DFT results

Formula  Space group  Case  observed  Functional  Remark  Result
CrCs2S6U2  C2/m  -  -  r2SCAN+rVV10  -  energy of formation -1.6 eV per atom
KP2S6Y  P-1  -  -  hybrid DFT (HSE06)  -  calculated least direct gap 3.64 eV; calculated band gap with spin-orbit coupling 3.54 eV
Al2Au4Ti3  P-3m1  -  -  DFT (r2SCAN)  -  bulk modulus 145 GPa
I6Sr2Yb  P-31m  -  -  r2SCAN+rVV10  -  energy above hull 52 meV/atom; cohesive energy 3.48 eV/atom; density 4.70 g/cm³; formation energy with spin-orbit coupling -1.793 eV/atom
N6Sc5Ti4  P-1  -  -  DFT (r2SCAN)  -  density 4.32 g/cm³; cohesive energy 6.20 eV/atom; states at Fermi level 0.428 per eV per atom
Au2BaSSe3Si  P1  holes  -  HSE06 + SOC  -  Seebeck coefficient at 300 K (doping 1e+18 per cm³) 404 μV/K; Seebeck coefficient at 300 K (doping 1e+19 per cm³) 211 μV/K; Seebeck coefficient at 300 K (doping 1e+20 per cm³) 66 μV/K
Ni4Zn3In  R-3m  -  -  DFT (r2SCAN)  -  nearest neighbours (Ni–Zn) 2.43 Å; nearest neighbours (Ni–In) 2.57 Å
Ta(110) contact to GeS monolayer  -  -  -  r2SCAN+rVV10  the sheet didn't stay whole  unrelaxed work of separation 5.231 J/m²; spacing 2.156 Å; work function of the contact 4.994 eV; change of vacuum level on adding the sheet -0.243 eV
A15 Nb3Sn  Pm-3n  -  a = 5.3 Å (cubic, 300 K, X-ray diffraction)  AM05  -  lattice constant a 5.251 Å
LiNbO3  C2/c  -  LiNbO3 (R3c): shear modulus = 68 GPa, Young's modulus = 170 GPa, bulk modulus = 115.4 GPa (single crystal, 298 K, constant E, Reuss value from measured single-crystal elastic constants); LiNbO3 (trigonal 3m, R3c): density = 4.64 g/cm³ (single crystal); LiNbO3 (trigonal, R3c): Poisson's ratio = 0.261 (single crystal, 298 K, Hill average of single-crystal constants, adiabatic, ultrasonic pulse)  DFT (r2SCAN)  -  shear modulus 20.7 GPa; Young's modulus 57.1 GPa; Poisson ratio 0.38; density 4.09 g/cm³; hydrostatic bulk modulus 69.6 GPa; universal anisotropy index 40
Sm3Si6N11  P4bm  -  -  DFT (r2SCAN)  -  highest polar longitudinal frequency 1201 cm-1
CoCrGaO4  P4122  -  -  r2SCAN+U  -  electrons per atom (filled shells, Cr 3d) 4.1; band centre from the valence band top (filled shells, Cr 3d) -2.36 eV; electrons per atom (filled shells, O 2p) 5.1; band centre from the valence band top (filled shells, O 2p) -3.74 eV
InP  -  -  -  PBEsol, with HSE06's band energies  -  acoustic phonons' share of the electrons' resistance, to the nearest 5% 0.00 %; momentum relaxation time of electrons 270 fs; electron mobility from full matrix elements, along the best axis 4600 cm²/(V s); size of the Seebeck coefficient with 10¹⁸ electrons per cm³, by that model 160 μV/K; electrons' density-of-states mass on HSE06's bands 0.10 mₑ; acoustic phonons' share of the holes' resistance, to the nearest 5% 25 %
SiS2F5  C2/m  -  -  r2SCAN+D3(BJ)  -  energy of formation -2.2 eV per atom
In2N9Zr8  P-6m2  -  -  DFT (r2SCAN)  -  bulk modulus 155 GPa
MgO6Si2Sn  -  nanosheet  -  MS1  doubtful  electron affinity 0.7 eV